With DFT (r2SCAN), we obtain for monoclinic Sc$_4$Te$_4$Se [C2/m] a unit cell volume of 476.6 Å³, a number of formula units Z of 2 and a volume per atom of 26.48 Å³.
Calculations on InTi6S8 [P-6] with DFT (r2SCAN) yield a volume of the conventional unit cell (15 atoms) of 266.1 Å³.
With DFT (r2SCAN), we obtain for NaMg6Zn6 [P6/mmm] a conventional cell volume of 240.1 Å³ and a number of formula units Z of 1.
Calculations on monoclinic Ni$_3$Cu$_7$ [C2/m] with EAM (force field) yield a unit cell volume of 234.4 Å³ and a number of atoms in the cell of 20.
With PET-MAD-S 1.6 (machine-learned potential), we obtain for cubic SnTiF$_6$ [Fm$\bar{3}$m] a unit cell volume of 624.1 Å³ and a number of formula units Z of 4.
Calculations on CsBaCrF6 [Imma] with r²SCAN+U yield a cell volume (36 atoms) of 676.4 Å³.
Calculations on rhombohedral Hf$_2$TaTi$_3$N$_6$ [R32] with DFT (r2SCAN) yield a unit cell volume (hexagonal axes, Z = 3) of 374.7 Å³.
Calculations on hexagonal ZrVN$_2$ [P$\bar{6}$m2] with PET-OMat-S (machine-learned potential) yield a unit cell volume of 41.24 Å³, a number of atoms in the cell of 4 and a volume per atom of 10.31 Å³.
Calculations on cementite-type Co$_3$C with DFT (r2SCAN) yield a conventional cell volume (16 atoms) of 144.3 Å³.
Calculations on α-Sn [Fd$\bar{3}$m] with PET-OMAD-S (machine-learned potential) yield a unit cell volume (8 atoms) of 278.4 Å³.
Calculations on orthorhombic CsPbBr3 [Pnma] with r²SCAN+D4 yield a cell volume V of 798.6 Å³ and a number of formula units Z of 4.
Calculations on rhombohedral Ca$_2$RhB [R3m] with r²SCAN+rVV10 yield a unit cell volume (hexagonal axes, 12 atoms) of 268.3 Å³ and a volume per atom of 22.36 Å³.
With DFT (r2SCAN), we obtain for MnSn2 [I4/mmm] (remark: not the ground state) a unit cell volume (Z = 2) of 136.6 Å³.
With DFT (PBE), we obtain for trigonal In$_2$HfF$_6$ [P$\bar{3}$m1] a cell volume of 223.3 Å³, a number of atoms in the cell of 9 and a volume per atom of 24.81 Å³.
Calculations on cubic BaSiF$_6$ [Fm$\bar{3}$m] with DFT (PBEsol) yield a unit-cell volume (Z = 4) of 620.6 Å³.
With DFT (LDA), we obtain for monoclinic SrSe$_2$ [C2/c] a unit cell volume (Z = 4) of 324.6 Å³ and a volume per atom of 27.05 Å³.
With DFT (r2SCAN), we obtain for PtPd4InGe [P4/mmm] a unit cell volume (Z = 1) of 113.5 Å³.
Calculations on Mg5STe4 [R3m] with MACE-MPA-0 (machine-learned potential) yield a volume of the unit cell (hexagonal axes) of 959.2 Å³ and a number of formula units Z of 3.
With DFT (r2SCAN), we obtain for tetragonal Zr$_4$NiSi [I422] a unit cell volume (Z = 2) of 227.2 Å³ and a volume per atom of 18.93 Å³.
Calculations on tetragonal Pb$_2$OF$_2$ [P4$_2$/nmc] with hybrid DFT (HSE06) yield a unit cell volume (Z = 4) of 397.2 Å³ and a volume per atom of 19.86 Å³.
With GFN1-xTB (tight binding), we obtain for monoclinic TiRu$_3$O$_8$ [P2/m] a unit-cell volume of 122.5 Å³ and a number of atoms in the cell of 12.
With DFT (PBEsol), we obtain for trigonal RuRh [P$\bar{3}$m1] a unit-cell volume (8 atoms) of 107.4 Å³ and a volume per atom of 13.43 Å³.
Calculations on Cr2W2O9 [R-3c] with DFT (r2SCAN) yield a unit cell volume (hexagonal axes) of 820.6 Å³ and a number of atoms in the cell of 78.
With r²SCAN+D3(BJ)-ATM, we obtain for hexagonal V$_4$GaC$_2$P [P$\bar{6}$m2] a cell volume V (Z = 1) of 90.49 Å³ and a volume per atom of 11.31 Å³.